[r²SCAN shifted to the HSE06 gap] NaSbS₂ in C2/m, No. 12: ideal solar conversion efficiency of a 0.5 micron thick PV cell without phonon-assisted absorption = 28.0 %